Calculated properties

compound & space group & method & result \\
\hline
Na3Sr3AsSb2 & P-62m & MS1 & volume of the unit cell 278.2 Å³; number of atoms in the cell 9; volume per atom 30.91 Å³ \\
Sc2MoN4 & No. 70 & MS-B86bl & volume of the unit cell (56 atoms) 735.7 Å³ \\
Ti2ZnN & C2/m & r2SCAN+rVV10 & volume of the unit cell (8 atoms) 102.4 Å³ \\
LiSr2AlGe2 & No. 44 & r2SCAN & volume of the unit cell (Z = 2) 307.8 Å³; volume per atom 25.65 Å³ \\
Hf3Ru2Ge3 & No. 63 & PBE & volume of the unit cell (32 atoms) 557.8 Å³; volume per atom 17.43 Å³ \\
KBF4 & No. 160 & PBE0 & volume of the unit cell (hexagonal axes) 269.6 Å³; number of atoms in the cell 18; volume per atom 14.98 Å³ \\
RaEuHfZrO6 & No. 216 & r2SCAN & volume of the unit cell (Z = 4) 585.2 Å³ \\
BiTiO3 & No. 160 & LDA & volume of the unit cell (hexagonal axes, Z = 3) 177.9 Å³ \\
Ca5Au4Cd & No. 123 & PBEsol & volume of the unit cell (Z = 1) 235.2 Å³ \\
In3GaTe2Se2 & No. 5 & PBEsol & volume of the unit cell 444.6 Å³; number of formula units Z 2 \\
CsCdAuS2 & No. 67 & HSE06 & volume of the unit cell (20 atoms) 594.6 Å³ \\
rhombohedral NaNiO2 & - & PBEsol & volume of the unit cell (hexagonal axes, Z = 3) 116.8 Å³ \\
delafossite YCuO2 & No. 166 & PBE & volume of the unit cell (hexagonal axes, 12 atoms) 187.5 Å³ \\
Mg2SeTe & P4/mmm & PBEsol & volume of the unit cell 92.49 Å³; number of formula units Z 1 \\
Sr4Ca3Pd17 & No. 215 & r2SCAN & volume of the unit cell 459.6 Å³; number of atoms in the cell 24; volume per atom 19.15 Å³ \\
K2MnZnF6 & No. 123 & PBE+U & volume of the unit cell (Z = 1) 148.0 Å³ \\